Calculated properties

1. HfO2 (space group Pca21), F on O's site next to Mg on Hf's site: HSE06 hybrid DFT (remark: the host may rearrange around F_O–Mg_Hf(+1)) trap level E_t − E_v (+1/−1) 1.01 eV, trap depth E_c − E_t (+1/−1) 5.07 eV